DFT results

Ba4CaO5 (I4/mmm) by GGA-PBE => volume of the conventional unit cell 416.6 Å³, number of atoms in the cell 20
MgSe₂ (R-3m) by PET-OMat-S (machine-learned potential) => cell volume (hexagonal axes, Z = 3) 229.1 Å³
Al2Mo (P4/mmm) by GGA-PBEsol => volume of the conventional unit cell (Z = 1) 56.75 Å³
Lu6ZnPbC2 (P4/mmm) by PET-MAD-S 1.6 (machine-learned potential) => unit cell volume (10 atoms) 209.1 Å³
ErOH (F-43m) by r²SCAN => cell volume 141.9 Å³, number of atoms in the cell 12
TiAgCu₄ (F-43m) by EAM (force field) => volume of the unit cell 332.7 Å³, number of atoms in the cell 24
TaNbRu₆ (P4/mmm) by AM05 => unit cell volume 113.7 Å³, number of formula units Z 1
In₂Al₂AsSb₃ (Fmm2) by r2SCANh => conventional cell volume 955.1 Å³, number of formula units Z 4
NaCaTi₂W₂Co₄GeAs₅ (Pm) by r²SCAN => conventional cell volume (Z = 1) 277.0 Å³
ZrSeS (P3m1) by rev-vdW-DF2 => unit cell volume 71.43 Å³, number of formula units Z 1
Ta (Im-3m) by LAK => cell volume V 37.94 Å³, number of atoms in the cell 2
double perovskite Sr₂CoReO₆ by r²SCAN => volume of the unit cell 243.6 Å³, number of formula units Z 2, volume per atom 12.18 Å³
Cu2MoTe4 (I-42m) by r²SCAN => volume of the conventional unit cell 405.7 Å³, number of formula units Z 2, volume per atom 28.98 Å³
Ta6BCN (P312) by r²SCAN => conventional cell volume 125.0 Å³, number of formula units Z 1, volume per atom 13.89 Å³
ZrWSe₂Te₂ (P2/m) by vdW-DF3-opt2 => unit cell volume (6 atoms) 148.5 Å³
CsNaSrCl4 (P21/m) by r2SCAN+rVV10 => unit cell volume 447.3 Å³, number of formula units Z 2
Mn₄Pt₄BiSb₃ (P-43m) by PET-OMat-S (machine-learned potential) => volume of the unit cell 245.9 Å³, number of formula units Z 1
ZrMn₂CoIr₄Ga₂ (P4/mmm) by r²SCAN => unit-cell volume (10 atoms) 142.0 Å³, volume per atom 14.20 Å³
In7PAs4Sb2 (R3m) by PET-MAD-S 1.6 (machine-learned potential) => cell volume V (hexagonal axes, 42 atoms) 1250 Å³, volume per atom 29.76 Å³
La₄Mn₃O₁₂ (I4/m) by GGA-PBEsol => unit cell volume 439.7 Å³, number of formula units Z 2
Ag₃Cu₂ (I4/mmm) by r2SCAN+D4 => cell volume V (10 atoms) 147.3 Å³
Mo₃S₄Se₂ (Cm) by GFN1-xTB (tight binding) (remark: doubtful: it relaxed to a cell whose proportions differ from the given one's by over 8%) => unit cell volume 330.8 Å³, number of atoms in the cell 18
InAl₃N₂As₂ (P3m1) by r2SCAN+SOC => unit cell volume 139.2 Å³, number of formula units Z 1
NbNi₂ (P6/mmm) by LAK => unit-cell volume 40.40 Å³, number of atoms in the cell 3, volume per atom 13.47 Å³
Cs₂ZrTe₂S (Cmc2₁) by r2SCAN+rVV10 => cell volume (24 atoms) 965.8 Å³, volume per atom 40.24 Å³
α-potassium hydrogen fluoride by MS2 => unit cell volume (16 atoms) 215.4 Å³
MnAu₅ (Amm2) by PET-OMat-S (machine-learned potential) (remark: not the ground state) => volume of the conventional unit cell (12 atoms) 211.2 Å³, volume per atom 17.60 Å³
In₂PSb (P3m1) by PET-OMat-S+D3(BJ) (machine-learned potential) => cell volume V (4 atoms) 120.9 Å³, volume per atom 30.23 Å³
Mg₂V₂IBr₇ (Cm) by r2SCAN+D3(BJ) (remark: not the ground state) => cell volume 650.4 Å³, number of atoms in the cell 24
HfNbGaC (P-3m1) by optB88-vdW => unit cell volume 123.4 Å³, number of formula units Z 2
RhInSb₂ (P2₁/c) by r2SCAN+rVV10 => unit cell volume 1858 Å³, number of formula units Z 20, volume per atom 23.23 Å³
zinc-blende BeSe (F-43m) by SCAN => volume of the unit cell 137.4 Å³, number of formula units Z 4